First-principles data

compound & space group & method & result \\
\hline
w-indium nitride & - & PBE+D3 & unit cell volume 62.88 Å³; number of atoms in the cell 4 \\
MgCd2Sb2 & P-3m1 & WC & volume of the unit cell 131.6 Å³; number of atoms in the cell 5; volume per atom 26.32 Å³ \\
Al$_5$P$_3$As$_2$ & Imm2, #44 & PBEsol & volume of the conventional unit cell 428.1 Å³; number of atoms in the cell 20 \\
Ca6Mg2N & Fm-3m & r2SCAN & conventional cell volume 1101 Å³; number of atoms in the cell 36 \\